DFT results

tetragonal TlMgAs (P4/nmm) was studied in MVS, where its calculated smallest direct gap equals 0.620 eV. Within HSE06+D3(BJ), a nanosheet of GaNi3Te2 is found to have a density of states within about 0.2 eV of the Fermi level of 0.398 states/eV per atom. Tm15S22 (C2/m) was studied in r²SCAN, where its elastic constant (C44) equals 32.0 GPa, its elastic constant (C55) equals 30.0 GPa, its elastic constant (C66) equals 34.9 GPa, its elastic constant (C15) equals 1.1 GPa, its elastic constant (C25) equals 1.0 GPa and its elastic constant (C35) equals -1.4 GPa. orthorhombic CaSr2Se3 (Immm) was studied in r2SCAN+rVV10, where its mean on site force constant (Sr) equals 84 N/m, its mean on site force constant (Ca) equals 66 N/m and its mean on site force constant (Se) equals 79 N/m. Within r2SCAN+rVV10 with HSE06 band edges, a tin-on-magnesium antisite in tetragonal SnMg2SiAs4 (I-4) (Wyckoff site 2a, x = 0, y = 0, z = 0) is found to have an emission width at 300 K (hole capture at charge +1) of 0.25 eV. C12H13Fe2NO6S2 (P-1) was studied in r2SCAN+rVV10, where its electrons per atom (filled shells, N 2p) equals 3.5, its band centre from the valence band top (filled shells, N 2p) equals -4.12 eV, its electrons per atom (filled shells, H 1s) equals 0.7, its band centre from the valence band top (filled shells, H 1s) equals -4.91 eV, its electrons per atom (filled shells, Fe 3d) equals 6.9 and its band centre from the valence band top (filled shells, Fe 3d) equals -1.98 eV. Within r2SCAN+rVV10 shifted to the HSE06 gap, C28H38Cl2Cu2N2P2PtS2 (P-1) is found to have a refractive index at 589 nm (at 43° from a) of 1.75, a refractive index at 589 nm (at 23° from c) of 1.85 and a refractive index at 589 nm (at 41° from b) of 2.18. Within r²SCAN, Mn3Pd3Au2 (Cmmm) is found to have a resistivity times mean free path along worst axis of 26.6 ×10⁻¹⁶ Ω m² and a spin polarisation of current of 52 %. Within EAM (force field), a (100)-oriented surface of monoclinic Pd7Pt3 (C2/m) (t_film = 13.7 Å) is found to have a surface energy of 2.3 J/m2. Within r²SCAN, trigonal Y2SrSe3 (P-3m1) is found to have a superconducting temperature at other mu star (0.10) of 1.3 K and a superconducting temperature at other mu star (0.16) of 0.36 K. triclinic KCa6O8 (P-1) was studied in r²SCAN, where its elongation of the equilibrium shape equals 1.01, its flatness of the equilibrium shape equals 4.14, its share of the equilibrium shape on its main form of face equals 67 %, its mean surface energy of the equilibrium shape equals 0.31 J/m², its formation energy of a 5 nm particle equals -2.670 eV per atom and its sphericity of the equilibrium shape equals 0.63. V5Os (Cmmm) was studied in MACE-MPA-0 (machine-learned potential), where its shear modulus (Hill average) equals 86.03 GPa, its Young's modulus (Hill average) equals 231.6 GPa, its Poisson's ratio (Hill average) equals 0.346, its longitudinal speed of sound in a polycrystal equals 6.351 km/s, its transverse speed of sound in a polycrystal equals 3.081 km/s and its elastic Debye temperature equals 432.0 K. Ba4N2HI (R-3m) was studied in r2SCAN+rVV10, where its calculated least direct gap with spin-orbit coupling equals 1.33 eV. orthorhombic La6LuYO2 (Pmma) (superlattice period 2 + 2) was studied in SevenNet-l3i5 (machine-learned potential), where its shear modulus (Hill average) equals 16.17 GPa, its Young's modulus (Hill average) equals 44.07 GPa, its Poisson's ratio (Hill average) equals 0.363, its longitudinal speed of sound in a polycrystal equals 3.338 km/s, its transverse speed of sound in a polycrystal equals 1.547 km/s and its elastic Debye temperature equals 171.3 K. Within WC, SrHfO3 (R-3c) is found to have a formation energy of -3.6 eV/atom. Experiment gives SrHfO3 (Pnma) a formation enthalpy of -426.26 kcal/mol (298 K). orthorhombic Pt3Ge (Cmcm) was studied in r²SCAN, where its density equals 17.3 g/cm³. Within r2SCAN+U, monoclinic PuRb2O2Br4 (C2/m) is found to have a magnetic moment of 0.2 μB/atom. tetragonal SnBeLi2Se4 (I-4) (at 1.5 GPa) was studied in rev-vdW-DF2, where its volume equals 22 Å³/atom. amorphous Si51Ge25Sr24 oxide was studied in r2SCAN+rVV10 (remark: a learned potential made the glass), where its density equals 3.32 g/cm³. Within r2SCAN+rVV10 and r2SCAN, orthorhombic Ge2TeSe (Pmc21) is found to have an elastic constant (C44) of 8.4 GPa, an elastic constant (C55) of 9.5 GPa and an elastic constant (C66) of 52.9 GPa. A neutral nickel-site vacancy in tetragonal Rh5NiV2 (I4/mmm) (nickel chemical potential at its upper limit) was studied in r²SCAN, where its unrelaxed formation energy equals 2.33 eV and its change of net moment equals -1.1 μB. MgPtAu4 (C2/c) was studied in r²SCAN, where its states at the Fermi level equals 0.34 per eV per atom. Within HSEsol+SOC, a (100)-oriented surface of tetragonal RbCsBr2F2 (I4mm) (t_film = 8.3 Å) (remark: doubtful: it includes the strain energy of another functional's geometry) is found to have a surface energy of 0.2 J/m2. tetragonal FeZnBi2O6 (P4mm) was studied in r2SCAN+U, where its magnetic moment equals 0.0 μB/atom.